Simulation summary

Compound & Space group & System & Theory & Mean density of states in a window of roughly ±0.2 eV centred on E_F [states/eV per atom] \\
\hline
C2N2Nb3Ti & I4/mmm, tetragonal & (100) surface, 6.6 Å film & hybrid DFT (HSE06) & 0.293 \\